BaTh₃Ir₄ (space group Pmmn, No. 59), (001) facet by GGA-PBE => surface formation energy 0.16 J m⁻²
Zr$_4$Re$_5$Tc$_3$ (space group P$\bar{6}$m2), (0001) surface by r2SCAN meta-GGA => surface formation energy 2.96 J m⁻²
Al (space group Fm-3m), (001) surface, 4.0 Å film by optB88-vdW => surface formation energy 0.99 J m⁻² [experiment: Al (Fm-3m): mean surface energy 0.98 J/m² (solid-vapor surface)]
L12 MnPt3 (space group Pm-3m), (111) surface, 4.5 Å film by PET-OMat-S (machine-learned potential) => surface formation energy 1.57 J m⁻²
PtIn$_2$ (space group I4/mcm), (211) surface by GGA-PBE => surface formation energy 0.66 J m⁻²
β-Ge3N4 (space group P63/m), (0001) surface, 4.6 Å film by GGA-PBEsol => surface formation energy 2.24 J m⁻²
cubic GaP, (110) surface, 15.4 Å thick film by DFT-LDA (remark: doubtful: it includes the strain energy of another functional's geometry) => surface formation energy 1.01 J m⁻² [experiment: surface energy 1.9 J/m² (zinc-blende, (110) face)]
AgCuIn6 (space group C2/m), (110) surface, 3.9 Å film by GGA-PBEsol => surface formation energy 0.59 J m⁻²
α-Ta, (001) surface, 8.2 Å thick film by r2SCAN meta-GGA (remark: doubtful: it includes the strain energy of another functional's geometry) => surface formation energy 2.66 J m⁻² [experiment: Ta (bcc, Im-3m): mean surface energy 2.8 J/m²]
BaCN$_2$ (space group I4/mcm), (101) surface by r2SCAN+rVV10 => surface formation energy 0.80 J m⁻²
Cs3RbBr2I2 (space group R-3m), (10-10) surface, 6.0 Å film by PET-MAD-S 1.6 (machine-learned potential) => surface formation energy 0.20 J m⁻²
Pt$_2$GeTe (space group P3m1), (0001) surface by r2SCAN meta-GGA => surface formation energy 0.26 J m⁻²
NiAl (space group Pmmn), (001) surface, 5.1 Å thick film by GGA-PBE => surface formation energy 1.17 J m⁻²
CaCdF$_4$ (space group R$\bar{3}$m), (11$\bar{2}$0) surface, 7.6 Å thick film by PBE+D4 => surface formation energy 0.68 J m⁻²
AgInS2 (space group R-3m), (11-20) surface, 5.7 Å film by GGA-PBE => surface formation energy 0.60 J m⁻²
TaNbW$_3$ (space group I4mm), (110) surface, 4.6 Å thick film by MACE-MPA-0 (machine-learned potential) => surface formation energy 2.83 J m⁻²
FeB-type YPt (space group Pnma), (110) surface by r2SCAN+rVV10 => surface formation energy 1.56 J m⁻²
BiBrCl$_6$ (space group C2), (100) surface by vdW-DF3-opt2 => surface formation energy 0.11 J m⁻²
MoPt$_2$ (space group Immm), (010) surface, 9.8 Å thick film by EAM (force field) => surface formation energy 2.18 J m⁻²
Si$_2$CGe (space group Pmn2$_1$), (100) surface, 5.0 Å thick film by SevenNet-0 (machine-learned potential) => surface formation energy 0.86 J m⁻²
CuInTe2 (space group I-42d), (110) surface, 4.4 Å film by PET-OMat-S (machine-learned potential) => surface formation energy 0.26 J m⁻²
ullmannite NiSbS, (001) surface, 11.9 Å thick film by r2SCAN meta-GGA (remark: doubtful: it includes the strain energy of another functional's geometry) => surface formation energy 0.52 J m⁻²
BaAgBi (space group P6$_3$/mmc), (10$\bar{1}$1) surface, alt. termination by r2SCAN meta-GGA => surface formation energy 0.72 J m⁻²
C49 TiSi$_2$ (space group Cmcm), (001) surface, 5.3 Å thick film by r2SCAN meta-GGA (remark: doubtful: it includes the strain energy of another functional's geometry) => surface formation energy 1.78 J m⁻²
Hf$_2$Sb (space group C2/m), (001) surface by r2SCAN+rVV10 => surface formation energy 1.06 J m⁻²
BaZn (space group Pm$\bar{3}$m), (221) surface by GGA-PBE => surface formation energy 0.46 J m⁻²
TiRe$_4$OsN$_2$ (space group P$\bar{3}$m1), (0001) surface, alt. termination by r2SCAN meta-GGA => surface formation energy 2.95 J m⁻²
D022 VPt$_3$ (space group I4/mmm), (001) surface by r2SCAN meta-GGA => surface formation energy 2.02 J m⁻²
half-Heusler LiAlSi, (211) surface by r2SCAN+rVV10 (remark: may be polar) => surface formation energy 1.30 J m⁻²
NaAgO (space group F$\bar{4}$3m), (110) surface, 9.9 Å thick film by WC (remark: doubtful: it includes the strain energy of another functional's geometry) => surface formation energy 0.18 J m⁻²
ThCr2Si2-type SrCo2Si2 (space group I4/mmm), (001) surface, another cut, no spin by r2SCAN+rVV10 => surface formation energy 1.40 J m⁻²
r-BN (space group R3m), (01-18) surface by r2SCAN+D4 (remark: may be polar) => surface formation energy 3.19 J m⁻²